## natrite (Na$_2$CO$_3$), (110) facet, top layer a half layer of Na, then O, from the bulk band edges
DFT-r2SCAN results
surface ionization energy: 4.43 eV

## Ni$_2$PdZn$_3$ [P4/mmm, No. 123]
MACE-MPA-0 (machine-learned potential) results
remark: doubtful: the cell is unstable against strain in DFT
compression modulus: 136 GPa